DFT results

| crystal | space group | case | functional | net moment [μB/atom] |
|---|---|---|---|---|
| LaMn2SiN | Cmcm | - | r2SCAN meta-GGA | 0.00 |
| CaFe2Si2 | I4/mmm | +2% uniaxial strain along [100] | SCAN+rVV10 | 0.78 |
| inverse Heusler Mn2NiAl | - | - | r2SCAN meta-GGA | 0.15 |
| Rh2MoO6 | P4_2/mnm | - | r2SCAN meta-GGA | 0.00 |